Simulation summary

MnCu4C2S2 (No. 1) by r2SCAN+rVV10 => cell volume (54 atoms) 774.4 Å³
Dy2Si2O7 (No. 12) by MS1 => cell volume (Z = 2) 291.4 Å³
Sc2Fe3Ir (No. 166) by DFT (r2SCAN) => cell volume (hexagonal axes) 274.9 Å³, number of formula units Z 3
Ge4SnTe5 (No. 71) by PET-OMAD-S (machine-learned potential) => cell volume 533.1 Å³, number of formula units Z 2, volume per atom 26.66 Å³
CuHg2GaSe4 (No. 8) by DFT (r2SCAN) => cell volume 408.3 Å³, number of formula units Z 2
K2Sr2N (No. 166) by r2SCAN+rVV10 => cell volume (hexagonal axes) 616.4 Å³, number of formula units Z 3
AuSc15O16(SeO3)8 (No. 1) by DFT (r2SCAN) => cell volume (Z = 1) 866.6 Å³
wurtzite AlN (No. 186) by DFT-PBE => cell volume 42.58 Å³, number of atoms in the cell 4
Mg2NiCo2O5 (No. 139) by r2SCAN+U => cell volume (20 atoms) 188.0 Å³, volume per atom 9.400 Å³
CdI2-type SiS2 by rev-vdW-DF2 => cell volume 54.52 Å³, number of atoms in the cell 3, volume per atom 18.17 Å³
Bi3S3O2 (No. 139) by rev-vdW-DF2 => cell volume (Z = 4) 666.9 Å³, volume per atom 20.84 Å³
TiNbO4 (No. 119) by vdW-DF2 => cell volume 158.8 Å³, number of atoms in the cell 12
BaFeRhP2 (No. 119) by hybrid DFT (HSE06) => cell volume 185.9 Å³, number of formula units Z 2, volume per atom 18.59 Å³
Zr3Si3N8 (No. 166) by PET-OMat-S+D3(BJ) (machine-learned potential) => cell volume (hexagonal axes, 42 atoms) 456.6 Å³, volume per atom 10.87 Å³
TiTa2W2B4C3 (No. 187) by DFT (r2SCAN) => cell volume 117.4 Å³, number of atoms in the cell 12
Pd6Se (P4/mmm) by DFT-PBEsol => cell volume 108.4 Å³, number of formula units Z 1, volume per atom 15.48 Å³